{"compound": "orthorhombic Pt2Al", "space_group": "Pnma, No. 62", "system": "+2.4% biaxial strain in the (010) plane, other dimensions held", "method": "EAM (force field)", "remark": "doubtful: it relaxed to a cell whose proportions differ from the given one's by over 8%", "E_strain [meV per atom]": 23.03, "average in-plane stress (tensile positive) [GPa]": 9.282}
{"compound": "tetragonal Pd3Zn2In", "space_group": "P4/mmm, No. 123", "system": "-3.6% uniaxial strain along [100], other dimensions held", "method": "PET-MAD-S 1.6 (machine-learned potential)", "E_strain [meV per atom]": 9.830, "longitudinal stress in uniaxial tension (+) or compression (−) [GPa]": -6.171}
{"compound": "rhombohedral Zn2SnSiO6", "space_group": "R3, No. 146", "system": "+3.6% biaxial strain in the (11-20) plane, other dimensions held", "method": "CHGNet 0.3.0+D3(BJ) (machine-learned potential)", "E_strain [meV per atom]": 31.16, "average in-plane stress (tensile positive) [GPa]": 12.54}
{"compound": "L10 NiFe", "system": "+3% uniaxial strain along [100], other dimensions held", "method": "optPBE-vdW", "remark": "doubtful", "E_strain [meV per atom]": 10.29}
{"compound": "cubic ZrIr7", "space_group": "Fm-3m, No. 225", "system": "+1% uniaxial strain along [110]", "method": "GFN1-xTB (tight binding)", "E_strain [meV per atom]": 1.358, "longitudinal stress in uniaxial tension (+) or compression (−) [GPa]": 2.357}
{"compound": "tetragonal Cd3Hg2Se5", "space_group": "I-4m2, No. 119", "system": "-1% uniaxial strain along [100]", "method": "r2SCAN meta-GGA", "E_strain [meV per atom]": 0.382, "longitudinal stress in uniaxial tension (+) or compression (−) [GPa]": -0.420}
{"compound": "tetragonal B3N2As", "space_group": "I-4m2, No. 119", "system": "-2.4% uniaxial strain along [001]", "method": "GGA-PBEsol", "E_strain [meV per atom]": 6.810, "longitudinal stress in uniaxial tension (+) or compression (−) [GPa]": -10.92}
{"compound": "trigonal Hg3ZnS2Te2", "space_group": "P3m1, No. 156", "system": "-1.2% biaxial strain in the (0001) plane", "method": "SevenNet-l3i5+D3(BJ) (machine-learned potential)", "E_strain [meV per atom]": 1.731, "average in-plane stress (tensile positive) [GPa]": -0.808}
{"compound": "tetragonal Co2PdFe4", "space_group": "I4mm, No. 107", "system": "-0.8% biaxial strain in the (110) plane", "method": "EAM (force field)", "E_strain [meV per atom]": 1.629, "average in-plane stress (tensile positive) [GPa]": -2.802}
{"compound": "cubic cadmium selenide", "space_group": "F-43m, No. 216", "system": "-1.6% uniaxial strain along [111]", "method": "AM05", "E_strain [meV per atom]": 1.212, "longitudinal stress in uniaxial tension (+) or compression (−) [GPa]": -0.931}
{"compound": "CrB-type NbB", "space_group": "Cmcm", "system": "+4.5% biaxial strain in the (010) plane, other dimensions held", "method": "PET-OMat-S (machine-learned potential)", "E_strain [meV per atom]": 82.72, "average in-plane stress (tensile positive) [GPa]": 23.14}
{"compound": "rhombohedral CdHg3S4", "space_group": "R3m, No. 160", "system": "+2.4% uniaxial strain along [11-20], other dimensions held", "method": "Stillinger-Weber (force field)", "E_strain [meV per atom]": 4.705, "longitudinal stress in uniaxial tension (+) or compression (−) [GPa]": 2.469}